We ran r2SCAN+rVV10 on RbAg3Br4 (I-42m) and found that its electron effective mass for density of states calculations is 0.27 m0, its effective conduction band density of states (300 K) is 3.6e+18 cm^-3, its E_CB2 − E_CB1 is 2.62 eV, its valence-band hole effective mass is 1.0 m0, its m*_DOS,h is 1.3 m0 and its N_v at 300 K is 3.9e+19 cm^-3. When CeCr(BO3)2 (R-3, No. 148) is calculated with r2SCAN+U, the electron effective mass for density of states calculations is 4.9 m0, the effective conduction band density of states (300 K) is 2.7e+20 cm^-3, the energy separation to the next conduction band of the same spin is 0.19 eV, the energy offset to the CBM of the other spin channel is 0.88 eV, the m*_DOS,h is 25 m0 and the N_v at 300 K is 3.1e+21 cm^-3. When KCaH3 (Pnma, No. 62) is calculated with DFT-r2SCAN, the electron effective mass for density of states calculations is 0.68 m0, the effective conduction band density of states (300 K) is 1.4e+19 cm^-3, the E_CB2 − E_CB1 is 0.00 eV, the valence-band hole effective mass is 20 m0, the m*_DOS,h is 23 m0 and the N_v at 300 K is 2.8e+21 cm^-3. When Ra2ScUO6 (Fm-3m, No. 225) is calculated with r2SCAN+U, the electron effective mass for density of states calculations is 11 m0, the effective conduction band density of states (300 K) is 9.6e+20 cm^-3, the energy separation to the next conduction band of the same spin is 0.00 eV, the m*_DOS,h is 31 m0, the N_v at 300 K is 4.3e+21 cm^-3 and the valence-band separation E_v1 − E_v2 within the VBM spin channel is 1.16 eV. When Ho4N2S3 (C2/m, No. 12) is calculated with DFT-r2SCAN, the electron effective mass for density of states calculations is 2.1 m0, the effective conduction band density of states (300 K) is 7.6e+19 cm^-3, the E_CB2 − E_CB1 is 1.11 eV, the valence-band hole effective mass is 0.73 m0, the m*_DOS,h is 1.0 m0 and the N_v at 300 K is 2.7e+19 cm^-3. When K3YAs2O6 (P-3m1, No. 164) is calculated with DFT-r2SCAN, the electron effective mass for density of states calculations is 1.9 m0, the effective conduction band density of states (300 K) is 6.8e+19 cm^-3, the E_CB2 − E_CB1 is 0.62 eV, the valence-band hole effective mass is 1.5 m0, the m*_DOS,h is 1.5 m0 and the N_v at 300 K is 4.5e+19 cm^-3. We ran DFT-r2SCAN on PbZrO3 (R-3c) and found that its electron effective mass for density of states calculations is 0.96 m0, its effective conduction band density of states (300 K) is 2.4e+19 cm^-3, its E_CB2 − E_CB1 is 0.50 eV, its valence-band hole effective mass is 0.83 m0, its m*_DOS,h is 1.9 m0 and its N_v at 300 K is 6.4e+19 cm^-3. We ran DFT-r2SCAN on KGd(SO4)2 (P-1, No. 2) and found that its electron effective mass for density of states calculations is 46 m0, its effective conduction band density of states (300 K) is 7.8e+21 cm^-3, its energy separation to the next conduction band of the same spin is 0.00 eV, its energy offset to the CBM of the other spin channel is 1.61 eV, its valence-band hole effective mass is 8.1 m0 and its m*_DOS,h is 9.3 m0.